RbLiNbBr₆ [P-31c] was studied in r2SCAN+rVV10 shifted to the HSE06 gap, where its refractive index at 589 nm (across c) equals 1.85 and its refractive index at 589 nm (along c) equals 1.90. C₃H₁₁IN₂ [P2₁/c] was studied in r2SCAN+rVV10 shifted to the HSE06 gap, where its refractive index at 589 nm (at 35° from a) equals 1.70, its refractive index at 589 nm (along b) equals 1.72 and its refractive index at 589 nm (at 21° from c) equals 1.73. Within r2SCAN+rVV10 shifted to the HSE06 gap, C₈H₁₈I₄Si₂ [P-1] is found to have a refractive index at 589 nm (at 45° from b) of 1.81, a refractive index at 589 nm (at 33° from c) of 1.91 and a refractive index at 589 nm (at 24° from a) of 2.00. K₄Au₂BiAs [Amm2] was studied in r2SCAN+rVV10 shifted to the HSE06 gap, where its refractive index at 589 nm (along a) equals 3.85, its refractive index at 589 nm (along b) equals 2.83 and its refractive index at 589 nm (along c) equals 4.17. Within r2SCAN shifted to the HSE06 gap, Ag₂C₂O₅ [P1] is found to have a refractive index at 589 nm (at 37° from a) of 1.67, a refractive index at 589 nm (at 37° from c) of 1.86 and a refractive index at 589 nm (at 15° from b) of 1.91. Rb₅AuCl₄ [I4/mmm] was studied in r2SCAN+rVV10 shifted to the HSE06 gap, where its refractive index at 589 nm (across c) equals 1.77 and its refractive index at 589 nm (along c) equals 1.73. Within r2SCAN+rVV10 shifted to the HSE06 gap, Tl₂ErYS₄ [P2/m] is found to have a refractive index at 589 nm (along b) of 2.71, a refractive index at 589 nm (along a) of 2.71 and a refractive index at 589 nm (perpendicular to the ab plane) of 2.82. Within r2SCAN+rVV10 shifted to the HSE06 gap, Ba₂CdS₂I₂ [I4/mmm] is found to have a refractive index at 589 nm (across c) of 2.33 and a refractive index at 589 nm (along c) of 2.26. K₅Ti₂F₁₂ [P1] was studied in r2SCAN+U shifted to the HSE06 gap, where its refractive index at 589 nm (at 33° from b) equals 1.43, its refractive index at 589 nm (at 49° from c) equals 1.43 and its refractive index at 589 nm (at 42° from a) equals 1.44. LuBr3 [C2/m] was studied in r2SCAN+rVV10 shifted to the HSE06 gap, where its refractive index at 589 nm (perpendicular to the ab plane) equals 1.91, its refractive index at 589 nm (along a) equals 1.94 and its refractive index at 589 nm (along b) equals 1.94. CdTiSiO₅ [C2/c] was studied in r2SCAN shifted to the HSE06 gap, where its refractive index at 589 nm (along b) equals 2.03, its refractive index at 589 nm (nearly perpendicular to the bc plane) equals 2.03 and its refractive index at 589 nm (at 3° from c) equals 2.17. TlCuPdCl₆ [C2] was studied in r2SCAN+rVV10 shifted to the HSE06 gap, where its refractive index at 589 nm (at 43° from a) equals 2.56, its refractive index at 589 nm (along b) equals 2.72 and its refractive index at 589 nm (at 39° from c) equals 3.09. Within r2SCAN+rVV10 shifted to the HSE06 gap, Tl₂CaBr₄ [Pbam] is found to have a refractive index at 589 nm (along a) of 2.14, a refractive index at 589 nm (along b) of 2.04 and a refractive index at 589 nm (along c) of 2.09. Within r2SCAN+rVV10 shifted to the HSE06 gap, Cs₂AuBr₅ [I4mm] is found to have a refractive index at 589 nm (across c) of 2.10 and a refractive index at 589 nm (along c) of 2.02. Within r2SCAN+rVV10 shifted to the HSE06 gap, HoTmAg₂Te₄ [Cmm2] is found to have a refractive index at 589 nm (along a) of 3.76, a refractive index at 589 nm (along b) of 3.76 and a refractive index at 589 nm (along c) of 3.70. Within r2SCAN+U shifted to the HSE06 gap, Bi2NiPtO6 [R3] is found to have a refractive index at 589 nm (across c) of 2.79 and a refractive index at 589 nm (along c) of 2.69.